DFT results

Ba₄GaIr₂O₁₀ (space group Cmc2₁) | DFT (r2SCAN) | total magnetic moment per atom 0.00 Bohr magnetons per atom
Ca₂Ni₃Ga₄ (space group Fmmm) | DFT (r2SCAN) | ωp 3.55 eV | vF,rms 3.98 ×10⁵ m/s | ρ·λ 17.4 ×10⁻¹⁶ Ω m² | lowest plasma frequency ωp 2.96 eV | ωp,max 4.46 eV | ρλ along the most favorable axis 12.9 ×10⁻¹⁶ Ω m²
LaZnAsSe (space group R-3m), at 300 K | r2SCAN+rVV10 | median heat-carrier speed in the most thermally conductive direction 1.5 km/s | median τ of heat-carrying phonons along the κ_max direction 13 ps
TaCo₆Ga₅ (space group Cmmm) | DFT (r2SCAN) | resistivity–mean free path product along the worst axis 56.8 ×10⁻¹⁶ Ω m²